DFT results

Stillinger-Weber (force field) run on rhombohedral ordered ZnS₀.₇₅Se₀.₁₂₅Te₀.₁₂₅ [#160] (remark: without LO-TO splitting) finished: top zone-centre optical mode = 457 1/cm
r²SCAN run on orthorhombic Er₃Ag₃Ga₈ [#71] (remark: without LO-TO splitting) finished: top zone-centre optical mode = 244 1/cm